DFT results

crystal	symmetry	method	result
Ca3NiN3	Cmcm	PBEsol	unit cell volume (Z = 4) 410.4 Å³; volume per atom 14.66 Å³
IrCuS4	Cmmm	SevenNet-l3i5 (machine-learned potential)	unit cell volume (12 atoms) 212.5 Å³; volume per atom 17.71 Å³
ZnCdSn2O6	R32	HSE06	unit cell volume (hexagonal axes) 357.3 Å³; number of formula units Z 3
InAuO2	P63/mmc	SevenNet-0 (machine-learned potential)	unit cell volume 123.3 Å³; number of atoms in the cell 8